DFT (r2SCAN) predicts that Hf2Mn3Al (R-3m) has a conventional cell volume (hexagonal axes) of 293.4 Å³ and a number of formula units Z of 3.
DFT (r2SCAN) predicts that ZrCo₂Si₂ (I4/mmm, No. 139) has a conventional cell volume (Z = 2) of 132.8 Å³.
r2SCAN+rVV10 predicts that La₅Zn₂O₂ (Ima2, No. 46) has a conventional cell volume (Z = 4) of 935.3 Å³.
DFT (PBE) gives YAl3O6 (R3) a conventional cell volume (hexagonal axes, Z = 3) of 296.6 Å³ and a volume per atom of 9.887 Å³.
DFT (r2SCAN) predicts that C15 Laves phase BaPt₂ has a conventional cell volume of 510.0 Å³ and a number of atoms in the cell of 24.
DFT (PBEsol) predicts that TiNbB₄ (P6/mmm, No. 191) has a conventional cell volume of 52.32 Å³, a number of atoms in the cell of 6 and a volume per atom of 8.720 Å³.
r2SCAN+SOC predicts that Cs2PtH2 (I4/mmm) has a conventional cell volume of 263.3 Å³, a number of atoms in the cell of 10 and a volume per atom of 26.33 Å³.
SevenNet-0 (machine-learned potential) gives Sc₄TaNbCo₆ (I4/mmm, No. 139) a conventional cell volume (24 atoms) of 360.9 Å³.
WC predicts that BaLi₂Se₂ (I4/mmm, No. 139) has a conventional cell volume (Z = 2) of 227.3 Å³.
DFT (r2SCAN) gives rock salt TiC a conventional cell volume (Z = 4) of 81.04 Å³.
SevenNet-0 (machine-learned potential) predicts that SrPbTi₂O₆ (Pmm2, No. 25) has a conventional cell volume of 140.4 Å³ and a number of formula units Z of 1.
hybrid DFT (HSE06) gives BaSrZnWO₆ (F4̄3m, No. 216) a conventional cell volume of 519.1 Å³, a number of atoms in the cell of 40 and a volume per atom of 12.98 Å³.
DFT (r2SCAN) predicts that NaIn₃P₂Te₂ (P4̄m2, No. 115) has a conventional cell volume of 251.2 Å³ and a number of atoms in the cell of 8.
PET-OMAD-S (machine-learned potential) gives AgGeSiP₃ (P1, No. 1) a conventional cell volume of 118.9 Å³, a number of formula units Z of 1 and a volume per atom of 19.82 Å³.
r2SCAN+rVV10 predicts that CoNi₄ (I4/mmm, No. 139) has a conventional cell volume (10 atoms) of 104.4 Å³ and a volume per atom of 10.44 Å³.
r2SCAN+U gives Sr₂YPuO₆ (P2₁/c, No. 14) a conventional cell volume (Z = 2) of 304.0 Å³.